Simulation summary

At the DFT (r2SCAN) level, MgIn2GeN4 [I-42m, No. 121] shows an elastic shear modulus of 70 GPa and a tensile modulus of 181 GPa.
At the DFT (r2SCAN) level, the neutral oxygen vacancy (V_O) (site 2 of 4) in TiRu3O8 (titanium ruthenium oxide) [P2/m, No. 10] (48-atom supercell, referenced to the pure elements) shows a ΔE_f of 3.13 eV.
At the DFT (r2SCAN) level, Ca6MnN5 (calcium manganese nitride) [P6_3/mcm, No. 193] shows a volume per atom of 16.9 Å^3/atom.
According to r²SCAN+U, BiMnO(AsO4) [P-1, No. 2] has an energy above the ground-state hull of 0.0 meV per atom, a calculated density of 6.25 g/cc and a formation energy E_f calculated with spin–orbit coupling (SOC) of -1.636 eV per atom.
At the DFT (r2SCAN) level, the (001) face of ScZr4N5 (scandium zirconium nitride) [I4/m, No. 87] shows a work function Φ of 2.01 eV.
According to DFT (r2SCAN), ZrAu6Al2 intermetallic [P-3m1, No. 164] has an Al quadrupolar coupling magnitude of 5.74 MHz and a position of the highest-frequency peak in the aluminum NQR spectrum of 1.72 MHz.
According to r²SCAN with HSE06 band edges, Se on P's site in BeP2 [C2/c] (site 8f at 0.17 0.06 0.92) has a donor level (+1/0) above E_v of 1.07 eV and a donor level (+1/0) below E_c of 0.48 eV.
At the DFT (r2SCAN) level, Mn5Ru3 intermetallic [Cmmm, No. 65] shows a resistivity–mean free path product along the worst axis of 17.1 ×10⁻¹⁶ Ω m² and a current spin polarization of -2 %.
At the DFT (PBEsol) level, Zr6AlCrO2 (zirconium aluminum chromium oxide) [Amm2, No. 38] (under an applied pressure of 2 GPa) shows a calculated E_g of 0.00 eV.
At the HSE06 + SOC level, holes in YAsS [Pnma, No. 62] shows a Seebeck coefficient at 900 K and a carrier concentration of 1e+18 cm⁻³ of -61 μV/K, a Seebeck coefficient at 900 K and a carrier concentration of 1e+19 cm⁻³ of -27 μV/K and a Seebeck coefficient at 900 K and a carrier concentration of 1e+20 cm⁻³ of 80 μV/K.
At the r²SCAN+rVV10 shifted to the HSE06 gap level, Li2ThCl8 (lithium thorium chloride) [C2/m, No. 12] shows a n (E ∥ b, λ = 589 nm) of 1.63, a refractive index at 589 nm in a direction 9° from the a axis of 1.66 and a refractive index n for 589 nm light polarised almost normal to the a–b plane of 1.85.
At the HISS level, IrCo6Ni5 intermetallic [Cmmm, No. 65] (uniaxially strained by +4.5% along [001], zero transverse strain) (remark: doubtful: the run may have ended in a false, metastable or unconverged electronic or spin state) shows a density of states N(E) averaged over approximately E_F ± 0.4 eV of 0.306 states/eV per atom, an electron spin polarization in an energy window around E_F of -32.01 % and a maximum atom-resolved spin moment of 2.080 μ_B.
According to r²SCAN+rVV10 with HSE06 band edges, substitutional nitrogen on the tellurium site (N_Te) in MgInAlTe4 (magnesium indium aluminum telluride) [I-4, No. 82] (remark: further charges may be stable) has an acceptor level (0/-1) above E_v of 0.41 eV and an acceptor level (0/-1) below E_c of 1.77 eV.
At the r²SCAN+rVV10 shifted to the HSE06 gap level, C8H20NiO8 [P-1, No. 2] shows a photon energy hν at the 1 per micron onset of direct absorption of 6.29 eV, a calculated onset–gap separation (E_onset − E_gap) of 0.19 eV, a photon energy hν at the 10 per micron onset of direct absorption of 7.42 eV, a 589 nm absorption coefficient due to k-conserving transitions of 0.00 per μm and an ideal solar cell efficiency η (thickness L = 0.5 μm, direct absorption) of 0.0 %.
At the r²SCAN + SOC level, K2NaMgBr5 (potassium sodium magnesium bromide) [Cmc2_1, No. 36] shows a VB spin splitting of 23 meV, a valence-band spin-splitting constant of 0.24 eV Å and an energy separation of the spin-split conduction bands of 0.00 meV.
According to DFT (r2SCAN), Fe2Ni3Ir [P21/m] has a local magnetic moment on Ir of 0.72 μ_B.
According to r²SCAN+rVV10, Cu3NpCl8 [P-1] has an enthalpy of formation of -1.30 eV per atom.
According to hybrid DFT (HSE06), Co2MnO5(OH) [Pmn2_1, No. 31] has a calculated E_g of 1.33 eV.
At the r²SCAN+rVV10 with HSE06 band edges level, interstitial H in In2GaF5 [C2/c] (in the growth that favours it most) shows a defect formation energy ΔH_D,q (q = +1, E_F = E_V) of 0.15 eV and a defect formation energy ΔH_D,q (q = -1, E_F = E_V) of 2.93 eV.
At the r²SCAN + SOC level, electrons in Mg2AlTaN4 (magnesium aluminum tantalum nitride) [Pmn2_1, No. 31] shows a maximum PF/τ at 300 K with a Seebeck coefficient of at least 100 μV/K in magnitude of 4.4 ×10¹⁰ W/(m K² s).
At the DFT (r2SCAN) level, Hf6MnFe5 intermetallic [Immm, No. 71] shows an ε_1 at 633 nm of 14 and an optical dielectric constant (imaginary part, 633 nm) of 27.
At the PBEsol+DMFT level, molybdenum tetrabromide (MoBr4) [C2/m, No. 12] (uniaxially strained by +1.6% along [001], zero transverse strain) shows a largest lasting magnetic moment of any d shell in the paramagnetic regime of 0.807 μ_B, a maximum short-time (τ = 0) d-shell moment of 1.882 μ_B and a quasiparticle mass enhancement 1/Z of 1.644.
At the DFT (r2SCAN) level, HfTiFe4 [F-43m] shows an Im ε_inter at ħω = 0.5 eV of 21, an Im ε_inter at ħω = 0.75 eV of 34, an Im ε_inter at ħω = 1 eV of 38, an Im ε_inter at ħω = 1.25 eV of 37, an Im ε_inter at ħω = 1.5 eV of 34 and an Im ε_inter at ħω = 2 eV of 32.
According to hybrid DFT (HSE06), ScAuO2 (scandium gold oxide) [R-3m, No. 166] ((0001) plane strained biaxially by +2%) has a calculated lowest direct bandgap of 3.099 eV.
At the r²SCAN+rVV10 level, C10H8N8 [P-1, No. 2] shows a hole mass 19° off the ab-plane normal of 1.9 m₀, a hole mass along an axis tilted 19° from [1−10] of 3.6 m₀ and a hole mass along an axis tilted 13° from [110] of 13 m₀.
At the DFT (PBEsol) level, the neutral oxygen vacancy (V_O) in Cu3Nb2O8 (copper niobium oxide) [P-1, No. 2] (O-rich) shows a ΔE_f of 1.90 eV.
According to optPBE-vdW, ordered Cd0.5Zn0.5GeAs2 [I-4, No. 82] (uniaxial strain ∥ [001]: +0.8%) has a volume per atom of 25.4 Å^3/atom.
According to DFT (r2SCAN), BaPd2Si (barium palladium silicide) [Pnma, No. 62] has a Ba 5d contribution to N(E_F) in states per eV per Ba atom of 0.28, a Pd 4d contribution to N(E_F) in states per eV per Pd atom of 0.13 and a Si 3p contribution to N(E_F) in states per eV per Si atom of 0.42.
According to r²SCAN+rVV10, UTe2Br6 [P-1, No. 2] has a mean Bader effective charge Q_B of U of 2.26 e, a mean Bader effective charge Q_B of Te of 0.34 e and a mean Bader effective charge Q_B of Br of -0.49 e.
According to DFT (r2SCAN), the (11-1) face of AlSnF5 (aluminum tin fluoride) [P2_1/c, No. 14] has a surface energy γ of 0.42 J/m².
According to DFT (r2SCAN), Ba2RhPd3Sb4 (barium rhodium palladium antimonide) [P-4m2, No. 115] has a principal component of the electric field gradient at the barium site of -0.69 ×10²¹ V/m², a (V_xx − V_yy)/V_zz at the Ba site of 0.76, a Ba quadrupolar coupling magnitude of 3.91 MHz, a position of the highest-frequency peak in the barium NQR spectrum of 2.14 MHz, a principal component of the electric field gradient at the rhodium site of 1.14 ×10²¹ V/m² and a (V_xx − V_yy)/V_zz at the Rh site of 0.00.
According to r²SCAN+rVV10 shifted to the HSE06 gap, K3NbBr2Cl6 [C2/m, No. 12] has a n (E ∥ b, λ = 589 nm) of 2.11, a refractive index at 589 nm at 5° to the c axis of 2.13 and a 589 nm index of refraction with vibration direction approximately normal to (100) of 2.28.